Cmcm Fe3Al2Si4(021) on Im-3m Ta(100); r2SCAN+rVV10; interfacial work of separation 4.59 J m-2; closest atomic contact across the interface 2.40 angstrom; ΔΦ (Fe₃Al₂Si₄ relative to Ta) 1.00 eV
CsBi₃Se₅ (No. 62); r2SCAN+rVV10; ΔE_hull 0.0 meV per atom; cohesive energy (E_coh) 3.12 eV per atom; density 6.59 g/cm3; ΔH_f (incl. SOC) -0.591 eV per atom
Na₄HgSb₂ (No. 166); PBEsol; hole conductivity effective mass (directional harmonic mean) 0.497 mₑ
stannite-type copper cadmium tin sulphide, under uniaxial strain of +3.6% in the [100] direction; PBEsol; lowest optical phonon frequency at Γ (imaginary shown as negative) 56.58 cm⁻¹